Calculated properties

Q: What does r2SCAN give for NbVC2 [R-3m]?
A: The density is 6.89 g/cm³, the energy above competing phases is 85 meV/atom, the cohesive energy is 7.11 eV/atom and the states at Fermi level is 0.40 per eV per atom.

Q: What does r²SCAN+U give for Ti₂Fe₄O₉ [C2/c]?
A: The density is 4.89 g/cm³ and the energy above competing phases is 11 meV/atom.

Q: What does r2SCAN give for AuNbTi₂N [P4/mmm]?
A: The density is 9.19 g/cm³.

Q: What does r2SCAN give for Mg₃Se₂S [Cc]?
A: The density is 2.92 g/cm³, the energy above competing phases is 17 meV/atom and the cohesive energy is 3.71 eV/atom.